DFT results

cubic PtRhAl2 (Fm-3m) | hybrid DFT (HSE06) (remark: doubtful: it includes the strain energy of another functional's geometry) | formation enthalpy: -1.19 eV/atom